DFT (r2SCAN) gives Gd2SiO5 (C2/c) a rms displacement along one axis at 298 K (Gd) of 0.072 Å, a rms displacement along one axis at 298 K (Si) of 0.067 Å and a rms displacement along one axis at 298 K (O) of 0.092 Å.
DFT (r2SCAN) predicts that FeNi₂Zn (I4/mmm) has an interband ε2 (0.5 eV) of 39, an interband ε2 (0.75 eV) of 26, an interband ε2 (1 eV) of 20, an interband ε2 (1.25 eV) of 18, an interband ε2 (1.5 eV) of 19 and an interband ε2 (2 eV) of 28.
r²SCAN+U+rVV10 gives K₂PbMnI₆ (R3̄) a distance to the next valence band of its spin of 0.05 eV.
DFT (r2SCAN) gives NiInNbSe₃ (P2₁/m) a states at the Fermi level per eV per atom of its element (Ni 3d) of 0.20, a states at the Fermi level per eV per atom of its element (In 5s) of 0.012, a states at the Fermi level per eV per atom of its element (In 5p) of 0.058, a states at the Fermi level per eV per atom of its element (Nb 4d) of 0.28 and a states at the Fermi level per eV per atom of its element (Se 4p) of 0.058.
DFT (r2SCAN) predicts that Y₃MnAlS₇ (P6₃) (at 600 K) has a cubic forces at classical thermal displacements percent of harmonic of 25, a four phonon percent of heat carrying phonons scattering of 11 and a tunnelling percent of conductivity of 32.
r²SCAN+rVV10 predicts that ordered Ba₀.₂Ca₀.₈Te (I4/mmm) (remark: the crystal is unstable) has an energy to give off solid Te of 3.72 eV per Te atom.
DFT (r2SCAN) predicts that La₂Ni₄GaSi (P3̄m1) has a bulk modulus of 102 GPa.
DFT (r2SCAN) gives Hf₃AlCN (P3̄m1) an interband ε2 (0.5 eV) of 42, an interband ε2 (0.75 eV) of 34, an interband ε2 (1 eV) of 27, an interband ε2 (1.25 eV) of 22, an interband ε2 (1.5 eV) of 20 and an interband ε2 (2 eV) of 26.
DFT (r2SCAN) gives the (111) surface of MgSO₄ (magnesium sulphate) (Cmcm) (outermost layer half a plane of Mg, subsurface O, 2 O, S and MgO, from the bulk band edges) a surface ionization energy of 8.39 eV.
DFT (r2SCAN) predicts that Pd7Au3Zn2 (Fmmm) has a states at the Fermi level of 0.56 per eV per atom.
LAK gives ScHfAl₄ (F4̄3m) an energy of formation of -0.53 eV/atom.
r²SCAN+U gives Li₂V₆O₁₃ (C2/m) a states at the Fermi level per eV per atom of its element (V 3d) of 0.65 and a states at the Fermi level per eV per atom of its element (O 2p) of 0.12.
r²SCAN+rVV10 gives PtGeS₄ (C2/m) a mean phonon frequency (Pt) of 160 cm-1, a mean phonon frequency (Ge) of 187 cm-1 and a mean phonon frequency (S) of 285 cm-1.
r²SCAN+rVV10 predicts that cubic TaN(100) on tetragonal Ba₂CaWO₆(110) (remark: this method failed a lab check: work of separation) has a work of separation of 1.79 J/m².
DFT (r2SCAN) predicts that AgAsOS (P2₁) has an energy above hull of 46 meV/atom, a cohesive energy of 3.46 eV/atom and a density of 4.63 g/cm³.
r²SCAN+rVV10 shifted to the HSE06 gap predicts that Y₂Te₃ (yttrium sesquitelluride) (P2₁/m) has a calculated onset above band gap of 0.54 eV, an onset of direct absorption at 10 per μm of 2.25 eV, a direct absorption at 589 nm of 3.7 per μm and an efficiency of an ideal solar cell 0.5 μm thick by direct absorption of 20.5 %.
r²SCAN+rVV10 with HSE06 band edges predicts that Fm-3m Ba2MgWO6(110) on Ia-3d Y3Al5O12(110) has a valence offset (film less substrate) of -0.02 eV and a conduction offset (film less substrate) of -1.98 eV.
DFT (r2SCAN) gives SrRuRhP₂ (I4̄m2) a mean Bader charge (Sr) of 1.46 e, a mean Bader charge (Ru) of -0.09 e, a mean Bader charge (Rh) of -0.29 e and a mean Bader charge (P) of -0.54 e.
r²SCAN+U predicts that BiWO₄ (Pna2₁) has a volume of 13.8 Å³/atom.
DFT (r2SCAN) gives orthorhombic dicalcium silicide(100) surface (outermost layer Ca, subsurface Ca and 2 Si) an outer atoms move out from slab middle (Ca) of -0.36 Å.
DFT (r2SCAN) predicts that Nb₂Fe₃Ge (P6₃/mmc) has a resistivity times mean free path along worst axis of 25.4 ×10⁻¹⁶ Ω m².
DFT (r2SCAN) predicts that AgPdGaF₆ (P4₂nm) has a largest spin moment within a sphere of 1.43 μB and a best other order less best altermagnet of -3.3 meV per magnetic atom.
DFT (r2SCAN) gives Eu₂NH (R3̄m) a resistivity times mean free path along worst axis of 72.3 ×10⁻¹⁶ Ω m² and a spin polarisation of current of 100 %.
r²SCAN+rVV10 predicts that ordered Ba₀.₂₅Sr₀.₇₅Te (Pm3̄m) (at 300 K) has a lattice thermal conductivity of 7.2 W/(m K), an isotopically pure lattice thermal conductivity of 7.4 W/(m K), a lattice thermal conductivity in 100 nm grains of 4.7 W/(m K), a lattice thermal diffusivity of 6.9 mm²/s, an isochoric heat capacity of 1.05 MJ/(m³ K) and a heat capacity weighted anharmonic linewidth percent of frequency of 1.0.